Compound; Symmetry; Case; measured; Functional; Remark; Result
VMn2NiAs2; Pmc21; -; -; r2SCAN; -; enthalpy of formation -0.4 eV/atom
Mo5Se8Te2; -; neutral Se vacancy (site 7 of 8) in a sheet, 30-atom cell; -; r2SCAN; -; electron affinity 4.4 eV
Cu6Pd12Sb; R-3; -; -; r2SCAN; -; enthalpy of formation -0.1 eV/atom
HfMgN2; Fdd2; -; -; PBEsol; doubtful: it relaxed to a cell whose proportions differ from the given one's by over 8%; "absorption edge at α = 10 μm⁻¹ 3.505 eV; reflectance R at λ = 589 nm 20.53 %; real part of the complex refractive index at 589 nm 2.657; optical constant k at λ = 589 nm 0.000; real part of the complex refractive index at 193 nm 2.322; optical constant k at λ = 193 nm 2.358"
Ga5CuS8; P-42m; -; Ga5CuS8 (amorphous): band gap = 2.0 eV (film, spray pyrolysis); HSE06; -; "calculated min. direct gap 2.37 eV; calculated band gap in the presence of spin-orbit coupling 2.19 eV"
BiTi3N; Cmcm; -; -; r2SCAN; -; bulk elastic modulus 119 GPa
CdCaBaSb2; Cmc21; -; -; HSE06; -; first-shell Ca bond distance (max.) 3.466 Å
Eu3P2S8; R-3c; -; -; r2SCAN+U; -; site-averaged Eu spin moment (incl. induced contributions) 6.98 Bohr magnetons
Li-natrolite (Li2Al2Si3O10·2H2O); -; -; -; r2SCAN; -; "B/G ratio 1.78; longitudinal speed of sound 5.90 km/s; transverse sound velocity 3.34 km/s; average speed of sound 3.72 km/s; Debye temperature θD 491 K; glass limit of κ_lat 1.4 W/m·K"
YSc3Se6; P21/m; Mg on Y's site, in the growth that favours it most; -; r2SCAN with HSE06 band edges; -; "E_f(q = 0, EF = E_VBM) 1.18 eV; E_f(q = -1, EF = E_VBM) 1.20 eV"
RaWO4; I41/a; -; -; r2SCAN shifted to the HSE06 gap; -; "photon energy at which the direct absorption coefficient reaches 1 μm⁻¹ 6.55 eV; calculated onset energy in excess of the band gap Eg 0.12 eV; photon energy at which the direct absorption coefficient reaches 10 μm⁻¹ 6.66 eV; direct contribution to the absorption coefficient at 589 nm 0.00 per μm; ideal solar cell efficiency for a 0.5 μm thick absorber with direct absorption only 0.0 %"
elpasolite YNaRb2F6; Fm-3m; (111) surface plane, terminated by half a plane of Na, with RbF3 beneath, from the bulk band edges; -; HSE06; -; surface ionization energy 8.1 eV
Ni2La2Te; P-6m2; -; -; r2SCAN+rVV10; -; "mean La Bader volume 23.2 Å^3; mean Ni Bader volume 19.0 Å^3; mean Te Bader volume 40.2 Å^3"
GaRuZr; P-62m; -; -; PBEsol; -; bulk elastic modulus 184 GPa
CdSb2; I4122; -; -; HSE06; -; calculated min. direct gap 0.75 eV
In2Al2As3Sb; Cm; -; -; SevenNet-l3i5 (machine-learned potential); -; enthalpy of formation -0.3 eV/atom
Ir4InSn6; I-42m; -; -; r2SCAN; -; "shear modulus 52.4 GPa; E-modulus 138 GPa; Poisson ratio 0.32; density 11.3 g/cm^3; bulk modulus B 125 GPa; elastic anisotropy index Aᵁ 0.68"
Cu2CoGeAs3; P-1; -; -; r2SCAN+rVV10; -; "density 7.36 g/cm^3; energy relative to competing phases 96 meV/atom; cohesive energy of the solid 3.86 eV/atom; density of states at the Fermi level 0.17 per eV per atom"
cadmium(II) telluride (CdTe); P42/mnm; (201) surface plane; -; r2SCAN+rVV10; perhaps lowered by a distortion; E_surf 0.3 J m-2
Mg3HgS4; Pmn21; Co on Mg's site, site 2a at 0 0.17 0; -; r2SCAN with HSE06 band edges; -; "E(2+/+) - E_VBM 0.03 eV; E_CBM - E(2+/+) 3.19 eV; E(+/0) - E_VBM 0.75 eV; E_CBM - E(+/0) 2.47 eV; E(0/-) - E_VBM 3.15 eV; E_CBM - E(0/-) 0.08 eV"
ordered Cd0.5Zn0.5S; Pna21; sulfur-site vacancy, site 4a at 0.1 0.14 0.61, in the growth that favours it most; -; r2SCAN with HSE06 band edges; further charges may be stable; energy of defect formation with the Fermi level at the gap centre 1.56 eV
BaSrCd2Sb2Br2; P2/m; -; -; HSE06; doubtful: it includes the strain energy of another functional's geometry; mixing enthalpy with respect to R-3m SrCdSbBr and R-3m BaCdSbBr -0.522 meV/atom
monoclinic V2O5(001) grown on monoclinic As2Te3(001); -; -; -; r2SCAN+rVV10; -; "work per unit area to separate the interface into two free surfaces 0.370 J m-2; closest atomic contact across the interface 2.54 Å; interface dipole potential step ΔV 2.45 eV"
NiCaSi2; P63/mmc; (11-20) surface plane, 9.6 Å film; -; PBEsol; -; WF 4.0 eV